Pb<sub>2</sub>ZrTiO<sub>6</sub> [R3m, rhombohedral] was studied in PBE, where its unit cell volume (hexagonal axes) equals 414.6 Å³, its number of atoms in the cell equals 30 and its volume per atom equals 13.82 Å³.
Within vdW-DF-cx, orthorhombic Ba2SiO4 [Pnma] is found to have a unit cell volume (Z = 4) of 438.8 Å³.
RhPd [P4/mmm, tetragonal] was studied in r2SCAN, where its unit cell volume (2 atoms) equals 28.60 Å³ and its volume per atom equals 14.30 Å³.
Within LDA, SnAlS2F [P4/mmm] is found to have a unit cell volume (5 atoms) of 82.72 Å³ and a volume per atom of 16.54 Å³.
Sr<sub>4</sub>MgZn<sub>3</sub>Ge<sub>4</sub> [C2/c, monoclinic] was studied in PET-OMat-S (machine-learned potential), where its unit cell volume equals 1237 Å³ and its number of formula units Z equals 4.
Within rev-vdW-DF2, WSSe [P-3m1, trigonal] is found to have a unit cell volume (6 atoms) of 115.6 Å³ and a volume per atom of 19.27 Å³.
YbNiN [P4<sub>2</sub>/mmc, tetragonal] was studied in r2SCAN, where its unit cell volume (Z = 2) equals 83.70 Å³ and its volume per atom equals 13.95 Å³.
CsKHgTe [F-43m, cubic] was studied in HSE06, where its unit cell volume (16 atoms) equals 673.1 Å³.